Computed values

Task: estimate the SevenNet-l3i5 (machine-learned potential) result for tetragonal FeMnCaAs$_2$ (I-4m2) (remark: doubtful: it relaxed to a cell whose proportions differ from the given one's by over 8%).
Answer: volume of the unit cell 172.1 Å³ and number of formula units Z 2

Task: estimate the SevenNet-l3i5+D3(BJ) (machine-learned potential) result for monoclinic NbGaO$_4$ (C2/m).
Answer: cell volume V 307.6 Å³ and number of atoms in the cell 24

Task: estimate the GGA-PBEsol result for rhombohedral Ga$_4$PAs$_2$Sb (R3m).
Answer: volume of the conventional unit cell (hexagonal axes) 562.4 Å³, number of formula units Z 3 and volume per atom 23.43 Å³

Task: estimate the GGA-PBEsol result for orthorhombic InAlAsBi (Pmm2).
Answer: volume of the conventional unit cell 118.8 Å³ and number of formula units Z 1

Task: estimate the r²SCAN+D3(BJ)-ATM result for hexagonal SnCuZr (P6$_3$mc).
Answer: conventional cell volume 111.2 Å³ and number of formula units Z 2

Task: estimate the MACE-MPA-0 (machine-learned potential) result for orthorhombic TiHfSr$_2$O$_6$ (Amm2).
Answer: volume of the unit cell 268.8 Å³, number of atoms in the cell 20 and volume per atom 13.44 Å³

Q: What does r²SCAN give for Zr5Mn4Ir (P4/mmm)?
A: The unit cell volume (Z = 1) is 186.6 Å³.

Q: What does LDA+U give for trigonal TiCdSeO$_6$ (P312)?
A: The unit-cell volume is 100.1 Å³, the number of formula units Z is 1 and the volume per atom is 11.12 Å³.